Formula, Space group, Method, Result
La3ScSn2, "Immm, #71", r2SCAN meta-GGA, average volume of lanthanum atoms by Bader partitioning 28.4 Å³; average volume of scandium atoms by Bader partitioning 19.4 Å³; average volume of tin atoms by Bader partitioning 44.6 Å³
MgPd2Ag, "P4/mmm, #123", r2SCAN meta-GGA, average volume of magnesium atoms by Bader partitioning 5.6 Å³; average volume of palladium atoms by Bader partitioning 20.1 Å³; average volume of silver atoms by Bader partitioning 17.5 Å³
Y4PdTeSe2, "P2/m, #10", r2SCAN+rVV10, average volume of yttrium atoms by Bader partitioning 16.3 Å³; average volume of palladium atoms by Bader partitioning 34.1 Å³; average volume of tellurium atoms by Bader partitioning 38.0 Å³; average volume of selenium atoms by Bader partitioning 32.3 Å³
C10H16N4O2, P-1, r2SCAN+rVV10, average volume of carbon atoms by Bader partitioning 7.2 Å³; average volume of hydrogen atoms by Bader partitioning 6.3 Å³; average volume of oxygen atoms by Bader partitioning 13.5 Å³; average volume of nitrogen atoms by Bader partitioning 13.6 Å³
VPd5P, P4/mmm, r2SCAN meta-GGA, average volume of vanadium atoms by Bader partitioning 10.5 Å³; average volume of palladium atoms by Bader partitioning 16.2 Å³; average volume of phosphorus atoms by Bader partitioning 12.4 Å³
CuGeON, "Pmc2_1, #26", r2SCAN meta-GGA, average volume of copper atoms by Bader partitioning 16.1 Å³; average volume of germanium atoms by Bader partitioning 8.2 Å³; average volume of oxygen atoms by Bader partitioning 15.5 Å³; average volume of nitrogen atoms by Bader partitioning 12.9 Å³
SrCa3Ni, "P-1, #2", r2SCAN+rVV10, average volume of strontium atoms by Bader partitioning 30.3 Å³; average volume of calcium atoms by Bader partitioning 33.9 Å³; average volume of nickel atoms by Bader partitioning 46.9 Å³
Nb14RuPt, "Cmmm, #65", r2SCAN meta-GGA, average volume of niobium atoms by Bader partitioning 16.9 Å³; average volume of ruthenium atoms by Bader partitioning 20.0 Å³; average volume of platinum atoms by Bader partitioning 22.4 Å³
NbFe4Al3, "P4/mmm, #123", r2SCAN meta-GGA, average volume of niobium atoms by Bader partitioning 13.9 Å³; average volume of iron atoms by Bader partitioning 16.5 Å³; average volume of aluminum atoms by Bader partitioning 7.9 Å³
Sc8Te3, "C2/m, #12", r2SCAN meta-GGA, average volume of scandium atoms by Bader partitioning 19.1 Å³; average volume of tellurium atoms by Bader partitioning 36.9 Å³
AgCrTe4, P2/m, r2SCAN+rVV10, average volume of silver atoms by Bader partitioning 20.4 Å³; average volume of chromium atoms by Bader partitioning 12.4 Å³; average volume of tellurium atoms by Bader partitioning 33.2 Å³
SnC5ONH4SCl, "P-1, #2", r2SCAN+rVV10, average volume of chlorine atoms by Bader partitioning 32.5 Å³